Computed values

Au4Pd15Mn (P4/mmm, No. 123); DFT (r2SCAN); sizes of spin moments (with spin-orbit coupling, Mn): 4.18 μB; net spin moment (with spin-orbit coupling): 6.88 μB per formula unit
ZnPo (F-43m); GAM; bulk modulus: 27 GPa
MgIr2 (P63/mmc); r²SCAN+rVV10; spin polarisation of the current, negative for the minority spin: 0.00 %; root-mean-square Fermi velocity: 4.04 10⁵ m/s; lowest plasma frequency of any direction: 4.16 eV; resistivity times mean free path: 11.3 10⁻¹⁶ Ω m²; resistivity times mean free path, along the best axis: 11.2 10⁻¹⁶ Ω m²; resistivity times mean free path, along the worst axis: 11.5 10⁻¹⁶ Ω m²
WRu2Ir (P4/mmm), (221) surface; DFT (r2SCAN); surface energy: 3.12 J/m2
EuAu5 (P6/mmm); DFT (r2SCAN); interband ε2 (0.5 eV): 78; interband ε2 (0.75 eV): 39; interband ε2 (1 eV): 19; interband ε2 (1.25 eV): 12; interband ε2 (1.5 eV): 9.4; interband ε2 (2 eV): 10
Ga4SrO7 (Pmn2_1, No. 31); DFT (r2SCAN); static dielectric constant: 11.9
AlGaCu2O4 (P-3m1, No. 164); DFT (r2SCAN); mean on site force constant (Cu): 170 N/m; mean on site force constant (Ga): 315 N/m; mean on site force constant (Al): 296 N/m; mean on site force constant (O): 272 N/m
RhV6Si (Pm-3, No. 200); DFT (r2SCAN); mean Bader charge (V): 0.58 e; mean Bader charge (Rh): -2.03 e; mean Bader charge (Si): -1.46 e
Bi2Rb3SbTe6 (C2/m, No. 12); hybrid DFT (HSE06); theoretical least direct gap: 1.52 eV; theoretical band gap with spin-orbit coupling: 0.80 eV; theoretical least direct gap with spin-orbit coupling: 0.97 eV
ZnAgCuGeS4 (I-4, No. 82), applied [110]–[001] shear of +3.38%; hybrid DFT (HSE06); theoretical band gap: 1.60 eV
Co2BaCsBr8 (P-1, No. 2); r²SCAN+U+rVV10; electron mass (along a): 20 m_e
Hg3AsS4Br (P6_3mc, No. 186); DFT (r2SCAN); distance to the next valence band: 0.24 eV
HgLa3O (Pm-3m, No. 221); DFT (r2SCAN); density: 8.171 g/cm³; mean distance to the nearest neighbour: 2.734 Å; lattice constant a: 5.049 Å; mean distance from the Hg site to its 12 nearest neighbours: 3.570 Å
C22H24N4NiO8 (P-1); r²SCAN+rVV10; field gradient Vzz (Ni): -5.04 ×10²¹ V/m²; field gradient's asymmetry (Ni): 0.15; quadrupole coupling size (Ni): 19.7 MHz; highest NQR line (Ni): 9.91 MHz
SnBi3Ba4O12 (R-3, No. 148); DFT (r2SCAN); net magnetic moment: 0.00 μB/atom
Al8NiTi2 (P4/mmm, No. 123), keeping the Zr2NiAl8 lattice; DFT (r2SCAN); density of states within about 0.4 eV of the Fermi level: 0.475 states/eV per atom
MoAl5 (P6322); DFT (r2SCAN); net magnetic moment: 0.00 μB/atom
K2Co(HPO3)2·2H2O (C2/m, No. 12); r²SCAN+U; gap slope with pressure: -1.6 meV/GPa; theoretical gap slope with log volume: 0.05 eV; theoretical least direct gap slope with log volume: 0.04 eV; log moment slope with log volume: 0.00; hydrostatic bulk modulus: 29.9 GPa
HgCd5Se4Te2 (P3m1, No. 156), uniaxial strain ∥ [11-20]: +1.5%; Stillinger-Weber (force field) (remark: without LO-TO splitting); highest zone-center phonon frequency: 249 cm-1
PdBa4 (P2/m, No. 10); r²SCAN+rVV10; theoretical band gap: 0.00 eV
SrMg2Ir (Cmcm); DFT (r2SCAN); unscreened plasma energy of free electrons: 3.98 eV; least unscreened plasma energy over polarisations: 3.55 eV; lowest plasmon: 7.10 eV; plasmonic quality −ε1/ε2 at 633 nm: 0.31; sunlight absorbed by an opaque piece: 42 %; daylight through a 10 nm film: 32 %
SrYCuS3 (P21/m); DFT (r2SCAN) (remark: without LO-TO splitting); highest zone-center phonon frequency: 309 cm-1
GaMnCr4 (C2/m, No. 12); DFT (r2SCAN); net magnetic moment: 0.00 μB/atom
rhombohedral BaCeO3 (R-3c), electrons; r²SCAN + SOC (remark: The electrons are so heavy that they may hop rather than move in bands, which the calculation assumes); Seebeck coefficient at 600 K (doping 1e+18 per cm³): -970 μV/K; Seebeck coefficient at 600 K (doping 1e+19 per cm³): -772 μV/K; Seebeck coefficient at 600 K (doping 1e+20 per cm³): -574 μV/K; Seebeck coefficient at 600 K (doping 1e+21 per cm³): -380 μV/K